Simulation summary

* Li3Co2VO6 (lithium cobalt vanadium oxide) in C2/m, no. 12: SevenNet-l3i5 (machine-learned potential) cell volume V (Z = 2) 210.2 Å³
* Zn-Ga compound Zn3Ga13 in Cm, no. 8: r²SCAN cell volume V 562.2 Å³, number of formula units Z 2, volume per atom 17.57 Å³
* BRh3Sn in P4/mbm, no. 127: r²SCAN cell volume V 139.1 Å³, number of formula units Z 2, volume per atom 13.91 Å³
* Mg2Zn5S7 (magnesium zinc sulfide) in R3m, no. 160: PBEsol+D3(BJ) cell volume V (hexagonal axes, Z = 3) 839.2 Å³
* Cs2AlH5 (cesium aluminum hydride) in P4/mmm, no. 123: r²SCAN cell volume V (8 atoms) 159.2 Å³, volume per atom 19.90 Å³
* Mg-Sc-Ni compound MgSc2Ni in P4/mmm, no. 123: HSE06 cell volume V 79.18 Å³, number of atoms in the cell 4, volume per atom 19.79 Å³
* GeMgNSr2 in P4/mmm, no. 123: r²SCAN cell volume V (5 atoms) 116.6 Å³
* Fr2KI3 (francium potassium iodide) in P-3m1, no. 164: PBEsol cell volume V 638.0 Å³, number of atoms in the cell 12
* gallium(II) selenide (GaSe) in I4/mcm, no. 140: r2SCANh cell volume V (Z = 8) 381.0 Å³, volume per atom 23.81 Å³
* CsKH2 in P4/mmm: PBEsol cell volume V 108.6 Å³, number of formula units Z 1
* monoclinic ScOF in P21/c: HSE06 cell volume V (12 atoms) 137.5 Å³
* Hf-Co-Ni-In compound HfCoNiIn in F-43m, no. 216: SevenNet-l3i5 (machine-learned potential) cell volume V (Z = 4) 248.4 Å³
* S2TeY2 in Immm, no. 71: r2SCANh+SOC cell volume V 302.5 Å³, number of formula units Z 2
* Sr3PbTi2O9 (strontium lead titanium oxide) in P-3m1, no. 164: MS-PBEl cell volume V 199.5 Å³, number of formula units Z 1
* wurtz-stannite Cu2MgS4Si: rev-vdW-DF2 cell volume V (16 atoms) 301.0 Å³, volume per atom 18.81 Å³
* Ba-Zn-Al compound Ba4ZnAl in P4/mmm, no. 123: LDA cell volume V 233.6 Å³, number of formula units Z 1
* LiSbTiSnO6 in R3: PBE cell volume V (hexagonal axes) 364.7 Å³, number of formula units Z 3
* Ge2NbO6Y in Amm2, no. 38: r²SCAN cell volume V (20 atoms) 300.2 Å³
* Li2AuGe in F-43m: PBEsol+D3(BJ) cell volume V (16 atoms) 223.0 Å³, volume per atom 13.94 Å³
* ZrNiGe2 in P4/nmm: PBEsol cell volume V (Z = 2) 126.2 Å³
* Cd4HgSSe4 in R3m, no. 160: PBEsol cell volume V (hexagonal axes) 826.8 Å³, number of formula units Z 3
* Ge2Pd3SiTi3 in P-62m, no. 189: PBEsol cell volume V 134.5 Å³, number of formula units Z 1
* thallium hexafluoroaluminate (Tl3AlF6) in R-3m, no. 166: PBE cell volume V (hexagonal axes, Z = 6) 1125 Å³
* Nb3SeS3 in P21/m: r²SCAN cell volume V 279.2 Å³, number of formula units Z 2, volume per atom 19.94 Å³
* calcite-type aluminum orthoborate: r²SCAN cell volume V (hexagonal axes) 237.3 Å³, number of formula units Z 6, volume per atom 7.910 Å³
* Sc3RhGaAl2Sn2 in Amm2: r2SCAN+rVV10 cell volume V 346.1 Å³, number of formula units Z 2, volume per atom 19.23 Å³
* Al5PAs3Sb in R3m: r²SCAN cell volume V (hexagonal axes) 708.5 Å³, number of formula units Z 3
* AgAsIn2Se2 in I-4m2, no. 119: PBEsol cell volume V 331.5 Å³, number of formula units Z 2, volume per atom 27.63 Å³
* Fe2Ni3Ge in P-3m1: r²SCAN cell volume V (Z = 2) 139.9 Å³
* MgMoO4·H2O in P-1, no. 2: r²SCAN cell volume V (18 atoms) 211.9 Å³
* rhombohedral cesium germanium tribromide: PBEsol cell volume V (hexagonal axes) 504.8 Å³, number of formula units Z 3
* Sc2TiCo5B2 (scandium titanium cobalt boride) in P4/mbm, no. 127: r²SCAN cell volume V 228.0 Å³, number of formula units Z 2